Calculated properties

[DFT-r2SCAN] ZrNbSn (space group I4/mmm): conventional cell volume (12 atoms) = 254.8 Å³